When Ag7MnGaSn3Te4Se8 [P1] is calculated with r2SCAN+rVV10, the unit cell volume is 668.6 Å³, the number of atoms in the cell is 24 and the volume per atom is 27.86 Å³.
We ran r2SCAN+rVV10 on cubic PdCsI3 [#221] and found that its unit cell volume is 176.1 Å³, its number of atoms in the cell is 5 and its volume per atom is 35.21 Å³.
We ran vdW-DF3-opt2 on orthorhombic LiI·H2O [#25] and found that its unit cell volume (5 atoms) is 77.80 Å³.
We ran r²SCAN on monoclinic GaAlLi2Te4 [#7] and found that its volume of the unit cell is 481.1 Å³, its number of atoms in the cell is 16 and its volume per atom is 30.07 Å³.